| Formula | Symmetry | Method | Result |
|---|---|---|---|
| InGa3S6 | Pc | r2SCAN+rVV10 | unit cell volume 448.4 Å³; number of formula units Z 2; volume per atom 22.42 Å³ |
| ordered W₀.₅Mo₀.₅O₂ | P2₁/c, #14 | DFT-PBE | volume of the conventional unit cell 134.9 Å³; number of atoms in the cell 12 |
| CaPaNb₂O₈ | I4̄, #82 | DFT-r2SCAN | unit-cell volume (24 atoms) 309.4 Å³ |
| Cd₂HgS₃ | P6₃mc, #186 | PET-MAD-S 1.6 (machine-learned potential) | unit cell volume 307.6 Å³; number of formula units Z 2; volume per atom 25.63 Å³ |
| TiRu₃RhAl₃ | Amm2, #38 | DFT-PBEsol | unit cell volume (Z = 2) 214.3 Å³; volume per atom 13.40 Å³ |
| ScZrP₂ | I4₁/amd, #141 | PET-OMAD-S (machine-learned potential) | volume of the unit cell 286.3 Å³; number of formula units Z 4 |
| simple cubic Ge | Pm-3m | DFT-PBE | unit cell volume 20.33 Å³; number of atoms in the cell 1 |
| In₂Pb₅ | R3̄m, #166 | PET-OMAD-S (machine-learned potential) | unit cell volume (hexagonal axes, 21 atoms) 609.4 Å³ |
| Li3Y3PuSe8 | R-3m | r2SCAN+rVV10 | conventional cell volume (hexagonal axes, 45 atoms) 1100 Å³ |
| Sc₃AsS₂Se₄ | Cm, #8 | MACE-MPA-0+D3(BJ) (machine-learned potential) | cell volume V 432.8 Å³; number of atoms in the cell 20 |
| La₂Ru₄ZnSi₃ | P4̄m2, #115 | DFT-r2SCAN | conventional cell volume (Z = 1) 177.5 Å³ |
| Ni₂GeSi | P2₁, #4 | MACE-MPA-0 (machine-learned potential) | unit cell volume 96.80 Å³; number of formula units Z 2 |
| AgSn | P63/mmc | PET-MAD-S 1.6 (machine-learned potential) | volume of the conventional unit cell 92.74 Å³; number of formula units Z 2; volume per atom 23.18 Å³ |
| CsTaF3 | Pm-3m | DFT-r2SCAN | cell volume 82.55 Å³; number of formula units Z 1 |
| alpha-tantalum | - | DFT-PBE | unit-cell volume (2 atoms) 36.56 Å³; volume per atom 18.28 Å³ |
| CsLiZnSe₂ | I4̄m2, #119 | DFT-PBEsol | unit-cell volume (Z = 2) 249.1 Å³ |